First-principles data

Compound & Symmetry & Method & Result \\
\hline
CuAl5 & P-3m1 & DFT (PBEsol) & cell volume V 183.5 Å³; number of formula units Z 2 \\
CuBaF$_3$ & Pm$\bar{3}$m & PET-MAD-S 1.6 (machine-learned potential) & conventional cell volume (Z = 1) 74.97 Å³ \\
NdSeCl & Pnma & DFT (PBE) & unit cell volume (Z = 4) 293.4 Å³ \\
EuPtCd & Pnma & PBE+U & unit cell volume 292.1 Å³; number of formula units Z 4 \\
Hf$_2$PtGa$_2$ & C2/m & DFT (PBEsol) & volume of the conventional unit cell 351.0 Å³; number of formula units Z 4 \\
wurtzite cadmium(II) telluride & P6$_3$mc & DFT (PBE) & unit cell volume (4 atoms) 146.5 Å³; volume per atom 36.63 Å³ \\
Rb4Fe10O17 & P1 & DFT (r2SCAN) & unit cell volume 436.8 Å³; number of atoms in the cell 31 \\
Sr$_2$ZnSb$_2$ & Ibam & r²SCAN+rVV10 & volume of the unit cell 629.2 Å³; number of atoms in the cell 20 \\
Hf$_2$ZrGeO$_8$ & C2/m & DFT (PBEsol) & unit-cell volume (Z = 2) 250.8 Å³ \\
GaB$_4$P$_4$Sb & I$\bar{4}$ & PET-OMAD-S (machine-learned potential) & unit cell volume 281.1 Å³; number of formula units Z 2; volume per atom 14.05 Å³ \\
AgZrO$_3$ & P$\bar{1}$ & DFT (r2SCAN) & cell volume V (10 atoms) 140.5 Å³ \\
Sc$_2$O$_3$ (scandium(III) oxide) & C2/m & DFT (r2SCAN) & unit cell volume (Z = 4) 240.4 Å³ \\
Hg4ZnS5 & I-4m2 & DFT (PBEsol) & conventional cell volume 481.4 Å³; number of formula units Z 2 \\
MnV$_2$ & I4$_1$/amd & SevenNet-0 (machine-learned potential) & unit cell volume (Z = 4) 157.8 Å³ \\
LaY$_2$O$_4$I & P4/mmm & SevenNet-l3i5 (machine-learned potential) & unit cell volume (Z = 1) 158.1 Å³ \\
Mg$_2$CuN$_2$ & C2/m & SevenNet-l3i5 (machine-learned potential) & unit cell volume (Z = 4) 257.5 Å³ \\